Compound, Space group, Theory, Result
GaAl2Bi3, #156, r²SCAN+D3(BJ), unit cell volume 191.6 Å³; number of formula units Z 1
Ge2N2O, #139, DFT (LDA), unit cell volume (10 atoms) 133.8 Å³; volume per atom 13.38 Å³